Y3AmS6 in P2_1/m | DFT-r2SCAN | energy above hull 16 meV/atom | cohesive energy 5.53 eV/atom | density 4.94 g/cm³ | formation energy with spin-orbit coupling -2.304 eV/atom
BaLaNpO6 in P-31c | DFT-r2SCAN | energy above hull 102 meV/atom | cohesive energy 6.18 eV/atom | density 6.10 g/cm³ | formation energy with spin-orbit coupling -3.182 eV/atom
Hg3Te2Br2 in I2_13 | r2SCAN+rVV10 | energy above hull 0.0 meV/atom | cohesive energy 1.87 eV/atom | density 7.70 g/cm³ | formation energy with spin-orbit coupling -0.407 eV/atom; vs experiment: density 7.59 g/cm³ (cubic, calculated from X-ray cell)
Cu3TiO4 in Pnnm | r2SCAN+U | energy above hull 20 meV/atom | density 5.36 g/cm³
FrCuPaS3 in Cmcm | r2SCAN+rVV10 | energy above hull 0.0 meV/atom | density 6.24 g/cm³ | formation energy with spin-orbit coupling -1.523 eV/atom
CuTiO3 in P-1 | DFT-r2SCAN | energy above hull 50 meV/atom | cohesive energy 5.67 eV/atom | density 5.03 g/cm³
TiV2O6 in C2/m | r2SCAN+U | energy above hull 91 meV/atom | density 3.61 g/cm³
AgCrTiS4 in Cm | DFT-r2SCAN | energy above hull 13 meV/atom | cohesive energy 4.32 eV/atom | density 4.21 g/cm³